Compound  Symmetry  Theory  Result
K2 Mo1 O6 Se1  P21/c  r2SCAN  K 3p orbital occupancy per atom 6.0; potassium 3p band centre (filled states only, valence band top at zero) -11.31 eV; Mo 4d orbital occupancy per atom 3.4; molybdenum 4d band centre (filled states only, valence band top at zero) -3.78 eV; Se 4p orbital occupancy per atom 2.1; selenium 4p band centre (filled states only, valence band top at zero) -4.37 eV
Cl6 Li1 Na1 Ru1  P-31c  r2SCAN  Ru 4d orbital occupancy per atom 6.2; ruthenium 4d band centre (filled states only, valence band top at zero) -3.43 eV; Cl 3p orbital occupancy per atom 5.4; chlorine 3p band centre (filled states only, valence band top at zero) -2.71 eV
Ca2MgPd3  R-3m  r2SCAN  Pd 4d orbital occupancy per atom 9.6; occupied Pd 4d band centre relative to E_F -2.97 eV
O7 Pb3 Si2  R-3c  r2SCAN  Pb 6s orbital occupancy per atom 1.8; lead 6s band centre (filled states only, valence band top at zero) -5.87 eV; Pb 6p orbital occupancy per atom 1.0; lead 6p band centre (filled states only, valence band top at zero) -3.40 eV; Si 3p orbital occupancy per atom 0.9; silicon 3p band centre (filled states only, valence band top at zero) -4.87 eV
CuCoO3  R-3  r²SCAN+U  Cu 3d orbital occupancy per atom 9.0; copper 3d band centre (filled states only, valence band top at zero) -4.53 eV; Co 3d orbital occupancy per atom 7.1; cobalt 3d band centre (filled states only, valence band top at zero) -2.36 eV; O 2p orbital occupancy per atom 5.0; oxygen 2p band centre (filled states only, valence band top at zero) -3.32 eV
Am1 As3 Th2  Immm  r²SCAN+rVV10  As 4s orbital occupancy per atom 1.4; occupied As 4s band centre relative to E_F -10.78 eV; As 4p orbital occupancy per atom 3.6; occupied As 4p band centre relative to E_F -2.88 eV
Au1 Si2 Sr1  P21/m  r2SCAN  Au 5d orbital occupancy per atom 9.6; occupied Au 5d band centre relative to E_F -5.60 eV; Si 3p orbital occupancy per atom 3.2; occupied Si 3p band centre relative to E_F -3.50 eV
Ca2 N5 Nb1 W1  Cmc21  r2SCAN  Nb 4d orbital occupancy per atom 3.0; niobium 4d band centre (filled states only, valence band top at zero) -2.97 eV; W 5d orbital occupancy per atom 3.5; tungsten 5d band centre (filled states only, valence band top at zero) -4.18 eV; N 2p orbital occupancy per atom 4.2; nitrogen 2p band centre (filled states only, valence band top at zero) -2.36 eV
Au4 Ga3 Ge1 Y2  P-4m2  r2SCAN  Ga 4p orbital occupancy per atom 2.5; occupied Ga 4p band centre relative to E_F -3.46 eV; Ge 4s orbital occupancy per atom 1.5; occupied Ge 4s band centre relative to E_F -8.77 eV; Ge 4p orbital occupancy per atom 2.9; occupied Ge 4p band centre relative to E_F -3.82 eV
In1 Rh6 U1  P4/mmm  r2SCAN  In 5s orbital occupancy per atom 1.1; occupied In 5s band centre relative to E_F -6.45 eV; In 5p orbital occupancy per atom 2.0; occupied In 5p band centre relative to E_F -3.89 eV
Pt6 Si1 Sn1 Sr2  C2/m  r2SCAN  Pt 5d orbital occupancy per atom 9.2; occupied Pt 5d band centre relative to E_F -3.15 eV; Sn 5s orbital occupancy per atom 1.4; occupied Sn 5s band centre relative to E_F -8.37 eV; Sn 5p orbital occupancy per atom 2.9; occupied Sn 5p band centre relative to E_F -3.66 eV
V2Mo3Cr  Cmmm  r2SCAN  V 3d orbital occupancy per atom 3.9; occupied V 3d band centre relative to E_F -1.79 eV; Mo 4d orbital occupancy per atom 5.3; occupied Mo 4d band centre relative to E_F -2.43 eV; Cr 3d orbital occupancy per atom 5.1; occupied Cr 3d band centre relative to E_F -1.98 eV
Cs1 H3 Zn1  P21/c  r2SCAN  Cs 5p orbital occupancy per atom 6.0; cesium 5p band centre (filled states only, valence band top at zero) -7.38 eV; Zn 3d orbital occupancy per atom 10; zinc 3d band centre (filled states only, valence band top at zero) -5.08 eV; H 1s orbital occupancy per atom 1.6; hydrogen 1s band centre (filled states only, valence band top at zero) -1.58 eV
GeNb2O6  R3  r2SCAN  O 2p orbital occupancy per atom 4.8; oxygen 2p band centre (filled states only, valence band top at zero) -3.16 eV
La2Ag2Al3  Cmcm  r2SCAN  Al 3p orbital occupancy per atom 2.3; occupied Al 3p band centre relative to E_F -1.91 eV
B1 Mn2 Rh6  Fm-3m  r2SCAN  Mn 3d orbital occupancy per atom 5.4; occupied Mn 3d band centre relative to E_F -2.82 eV; Rh 4d orbital occupancy per atom 8.3; occupied Rh 4d band centre relative to E_F -2.81 eV; B 2p orbital occupancy per atom 2.4; occupied B 2p band centre relative to E_F -5.13 eV